{"compound": "Y2Pd4AuGe3", "space_group": "P-4m2, #115", "method": "r²SCAN", "energy above hull [meV/atom]": 92, "cohesive energy [eV/atom]": 4.71, "states at Fermi level [per eV per atom]": 0.63, "unenhanced Sommerfeld coefficient [mJ/(mol K²)]": 14.9, "density [g/cm³]": 9.11, "formation energy with spin-orbit coupling [eV/atom]": -0.739}
{"compound": "Ti4NbCo5", "space_group": "P4/mmm, #123", "method": "PBEsol+DMFT", "electronic heat capacity coefficient γ [mJ/(mol K²)]": 48.83}
{"compound": "MnFe6Ge6", "space_group": "Immm", "method": "r²SCAN", "energy above hull [meV/atom]": 37, "cohesive energy [eV/atom]": 4.23, "states at Fermi level [per eV per atom]": 0.40, "unenhanced Sommerfeld coefficient [mJ/(mol K²)]": 12.2, "density [g/cm³]": 7.74}
{"compound": "TaAuZn2", "space_group": "P4/mmm, #123", "method": "r²SCAN", "energy above hull [meV/atom]": 74, "cohesive energy [eV/atom]": 3.70, "states at Fermi level [per eV per atom]": 0.28, "unenhanced Sommerfeld coefficient [mJ/(mol K²)]": 2.64, "density [g/cm³]": 13.46, "formation energy with spin-orbit coupling [eV/atom]": -0.121}
{"compound": "(100)-oriented TaNb2Ge2 surface", "space_group": "P4/mbm, #127", "system": "10.2 Å thick film", "method": "PBEsol+DMFT", "electronic heat capacity coefficient γ [mJ/(mol K²)]": 5.430}
{"compound": "Mg3InGa2", "space_group": "P4/mmm, #123", "method": "r²SCAN", "energy above hull [meV/atom]": 33, "cohesive energy [eV/atom]": 2.33, "states at Fermi level [per eV per atom]": 0.34, "unenhanced Sommerfeld coefficient [mJ/(mol K²)]": 4.74, "density [g/cm³]": 4.54}
{"compound": "Ru2Co3", "space_group": "C2/m, #12", "method": "PBEsol+DMFT", "electronic heat capacity coefficient γ [mJ/(mol K²)]": 38.315}
{"compound": "BaAuO2", "space_group": "C2/m", "method": "r²SCAN", "lowest optical phonon at the zone centre (negative if imaginary) [cm⁻¹]": 45.34, "mean linear thermal expansion coefficient at 300 K [10⁻⁶/K]": 8.722, "mean Grüneisen parameter at 300 K": 1.081, "heat capacity at constant pressure at 300 K [J/(mol K)]": 86.56, "entropy at 298.15 K [J/(mol K)]": 124.24}
{"compound": "La3AlO", "space_group": "Pm-3m, #221", "method": "GGA-PBEsol", "mean linear thermal expansion coefficient at 300 K [10⁻⁶/K]": 9.434, "mean Grüneisen parameter at 300 K": 1.300, "heat capacity at constant pressure at 300 K [J/(mol K)]": 119.95, "entropy at 298.15 K [J/(mol K)]": 185.80}
{"compound": "AcPtSnO6", "space_group": "P-31c", "method": "r²SCAN", "energy above hull [meV/atom]": 86, "cohesive energy [eV/atom]": 5.15, "states at Fermi level [per eV per atom]": 0.60, "unenhanced Sommerfeld coefficient [mJ/(mol K²)]": 12.78, "density [g/cm³]": 7.95, "formation energy with spin-orbit coupling [eV/atom]": -1.887}
{"compound": "Sc2VGaC", "space_group": "P4/mmm, #123", "method": "r²SCAN", "energy above hull [meV/atom]": 47, "cohesive energy [eV/atom]": 5.29, "states at Fermi level [per eV per atom]": 0.29, "unenhanced Sommerfeld coefficient [mJ/(mol K²)]": 3.40, "density [g/cm³]": 4.58}
{"compound": "niobium(II) sulfide (NbS)", "space_group": "P-6m2, #187", "method": "r²SCAN", "lowest optical phonon at the zone centre (negative if imaginary) [cm⁻¹]": 352.5, "mean linear thermal expansion coefficient at 300 K [10⁻⁶/K]": 7.868, "thermal expansion coefficient across the c axis at 300 K [10⁻⁶/K]": 6.241, "thermal expansion coefficient along the c axis at 300 K [10⁻⁶/K]": 11.12, "mean Grüneisen parameter at 300 K": 1.857, "heat capacity at constant pressure at 300 K [J/(mol K)]": 45.28}
{"compound": "Co6AgIrAl8", "space_group": "Pm-3m", "method": "PBEsol+DMFT", "electronic heat capacity coefficient γ [mJ/(mol K²)]": 28.16}
{"compound": "Sm5Co7BH9", "space_group": "P4/nmm, #129", "system": "double counting: fixed, bands: r2scan, kelvin: 600", "method": "r2SCAN+DMFT at 600 K with a fixed double counting", "remark": "4f levels left out", "magnetic ions' share of the states at the poorer edge of the gap by DMFT, taken as 0 if there is no gap or a wide band sets it [%]": 0.00, "electronic heat capacity coefficient by DMFT [mJ/(mol K²)]": 81}
{"compound": "YRhPtIn", "space_group": "F-43m, #216", "method": "r²SCAN", "energy above hull [meV/atom]": 87, "cohesive energy [eV/atom]": 5.27, "states at Fermi level [per eV per atom]": 0.67, "unenhanced Sommerfeld coefficient [mJ/(mol K²)]": 6.32, "density [g/cm³]": 11.17, "formation energy with spin-orbit coupling [eV/atom]": -0.846}
{"compound": "NiSbSe", "space_group": "Pmn21, #31", "system": "same cell size and shape as CuSbSe", "method": "PBEsol+DMFT", "electronic heat capacity coefficient γ [mJ/(mol K²)]": 7.035}
{"compound": "Li3MnU2Se6", "space_group": "C2/m", "method": "r²SCAN", "energy above hull [meV/atom]": 12, "cohesive energy [eV/atom]": 4.28, "states at Fermi level [per eV per atom]": 0.20, "unenhanced Sommerfeld coefficient [mJ/(mol K²)]": 5.6, "density [g/cm³]": 6.19, "formation energy with spin-orbit coupling [eV/atom]": -1.435}
{"compound": "NiIr2F9", "space_group": "P321, #150", "method": "r²SCAN", "energy above hull [meV/atom]": 58, "cohesive energy [eV/atom]": 3.95, "states at Fermi level [per eV per atom]": 0.30, "unenhanced Sommerfeld coefficient [mJ/(mol K²)]": 8.4, "density [g/cm³]": 6.66, "formation energy with spin-orbit coupling [eV/atom]": -1.750}
{"compound": "SrCa2Te3", "space_group": "Immm", "method": "r2SCAN+rVV10", "isochoric heat capacity (50 K) [J/(mol K)]": 69.0, "isochoric heat capacity (100 K) [J/(mol K)]": 117.6, "isochoric heat capacity (200 K) [J/(mol K)]": 140.4, "isochoric heat capacity (298 K) [J/(mol K)]": 145.2, "isochoric heat capacity (600 K) [J/(mol K)]": 148.8, "isochoric heat capacity (1000 K) [J/(mol K)]": 149.4}
{"compound": "CaZn12", "space_group": "I4/mmm, #139", "method": "a learned potential, harmonic, at constant volume, without any electrons' part, on a structure that the potential relaxed and DFT didn't", "harmonic heat capacity at 298 K by a learned potential [J/(mol K)]": 312}
{"compound": "BaNiAl6", "space_group": "P4/mmm, #123", "method": "r²SCAN", "energy above hull [meV/atom]": 68, "cohesive energy [eV/atom]": 3.84, "states at Fermi level [per eV per atom]": 0.26, "unenhanced Sommerfeld coefficient [mJ/(mol K²)]": 4.96, "density [g/cm³]": 3.75}
{"compound": "Sm2Au9Al14", "space_group": "I4/mmm, #139", "system": "temperature: melting, phases: both", "method": "ab initio molecular dynamics (r2SCAN, at a learned potential's melting point)", "heat of fusion by ab initio dynamics [kJ/mol]": 710, "change of volume on melting [%]": 3.6, "density of the melt at the calculated melting point, by ab initio dynamics [g/cm³]": 7.96, "density of states at the Fermi level of the melt at the calculated melting point, by ab initio dynamics [per eV and atom]": 0.39, "volume of the crystal at the calculated melting point, by ab initio dynamics [Å³ per atom]": 19.75}
{"compound": "Ta2CoNiSi2", "space_group": "R-3m", "method": "PBEsol+DMFT", "electronic heat capacity coefficient γ [mJ/(mol K²)]": 20.274}
{"compound": "FeV3O8", "space_group": "Cm, #8", "method": "r2SCAN+U", "vibrational entropy (50 K) [J/(mol K)]": 7, "vibrational entropy (100 K) [J/(mol K)]": 38, "vibrational entropy (200 K) [J/(mol K)]": 122, "vibrational entropy (298 K) [J/(mol K)]": 200, "vibrational entropy (600 K) [J/(mol K)]": 376, "vibrational entropy (1000 K) [J/(mol K)]": 521}
{"compound": "GdSb2", "space_group": "Cmce, #64", "method": "r2SCAN+rVV10", "energy above hull [meV/atom]": 14, "cohesive energy [eV/atom]": 4.18, "states at Fermi level [per eV per atom]": 0.25, "unenhanced Sommerfeld coefficient [mJ/(mol K²)]": 1.77, "density [g/cm³]": 7.95, "formation energy with spin-orbit coupling [eV/atom]": -0.893}
{"compound": "Sr2Ag2BiP", "space_group": "P3m1, #156", "method": "r2SCAN+rVV10", "energy above hull [meV/atom]": 68, "cohesive energy [eV/atom]": 3.45, "states at Fermi level [per eV per atom]": 0.017, "unenhanced Sommerfeld coefficient [mJ/(mol K²)]": 0.24, "density [g/cm³]": 6.63, "formation energy with spin-orbit coupling [eV/atom]": -0.724}
{"compound": "ZnAlGe2As4", "space_group": "Fmm2", "method": "r²SCAN", "energy above hull [meV/atom]": 88, "cohesive energy [eV/atom]": 3.24, "states at Fermi level [per eV per atom]": 0.16, "unenhanced Sommerfeld coefficient [mJ/(mol K²)]": 3.04, "density [g/cm³]": 4.82}
{"compound": "RuOCl2", "space_group": "Immm, #71", "system": "under 2 GPa pressure", "method": "PBEsol+DMFT", "electronic heat capacity coefficient γ [mJ/(mol K²)]": 2.916}
{"compound": "La2AsSe", "space_group": "I41/amd, #141", "method": "r2SCAN+rVV10", "energy above hull [meV/atom]": 0.0, "cohesive energy [eV/atom]": 5.66, "states at Fermi level [per eV per atom]": 0.38, "unenhanced Sommerfeld coefficient [mJ/(mol K²)]": 3.56, "density [g/cm³]": 6.23}
{"compound": "CsCl-type RuHf", "method": "PET-OMAD-S (machine-learned potential)", "mean linear thermal expansion coefficient at 300 K [10⁻⁶/K]": 6.736, "mean Grüneisen parameter at 300 K": 1.660, "heat capacity at constant pressure at 300 K [J/(mol K)]": 47.98, "entropy at 298.15 K [J/(mol K)]": 67.78}
{"compound": "Ba5Ga2", "space_group": "Ibam, #72", "method": "r²SCAN", "energy above hull [meV/atom]": 22, "cohesive energy [eV/atom]": 2.53, "states at Fermi level [per eV per atom]": 0.30, "unenhanced Sommerfeld coefficient [mJ/(mol K²)]": 4.97, "density [g/cm³]": 4.67}
{"compound": "ordered Hf1.5Zr0.5C", "space_group": "R-3m, #166", "system": "element: Hf", "method": "a learned potential, harmonic, at constant volume, without any electrons' part, on a structure that the potential relaxed and DFT didn't", "harmonic heat capacity at 298 K by a learned potential [J/(mol K)]": 61.2}